First-principles data

| Formula | Space group | Theory | Unit cell volume (28 atoms) [Å³] | Volume per atom [Å³] |
|---|---|---|---|---|
| monoclinic CGe2Si9Sn2 | Cm, #8 | hybrid DFT (HSE06) | 567.2 | 20.26 |